DFT results

Task: estimate the Stillinger-Weber (force field) result for Cd3HgS2Se2 (space group Pmm2).
Answer: unit cell volume (8 atoms) 210.6 Å³ and volume per atom 26.32 Å³

Q: What does SevenNet-0 (machine-learned potential) give for GdZnTl intermetallic (space group P6_3/mmc)?
A: The volume of the unit cell (Z = 2) is 144.1 Å³.

Q: What does PBEsol give for YHfNi2Al4 intermetallic (space group Amm2)?
A: The cell volume (16 atoms) is 257.9 Å³.

Q: What does r²SCAN+U+rVV10 give for Ni6TiO8 (space group Fm-3m)?
A: The unit cell volume is 581.4 Å³ and the number of atoms in the cell is 60.

Task: estimate the PBEsol result for AlZr intermetallic (space group P4/nmm).
Answer: unit cell volume (4 atoms) 76.15 Å³ and volume per atom 19.04 Å³

Task: estimate the r²SCAN+rVV10 result for Y4BCl5 (space group C2/m).
Answer: unit cell volume 481.6 Å³, number of atoms in the cell 20 and volume per atom 24.08 Å³

Task: estimate the r²SCANh+SOC result for cubic CdO2.
Answer: cell volume (12 atoms) 148.6 Å³

Q: What does PET-OMat-S (machine-learned potential) give for Y2Re4SiGeC2 (space group Amm2)?
A: The unit cell volume is 320.2 Å³ and the number of formula units Z is 2.

Q: What does PBEsol give for reidite (ZrSiO4) (space group I41/a)?
A: The unit cell volume (24 atoms) is 235.0 Å³.

Task: estimate the PBEsol result for FeIr2Co intermetallic (space group Pmmn).
Answer: cell volume (8 atoms) 97.82 Å³

Task: estimate the HSE06 result for Hf2GeO5 (space group P2_1/c).
Answer: unit-cell volume 408.3 Å³ and number of atoms in the cell 32

Q: What does HSE06 give for the barium iron oxide Ba2Fe2O5 (space group Ama2)?
A: The volume of the unit cell (36 atoms) is 539.6 Å³.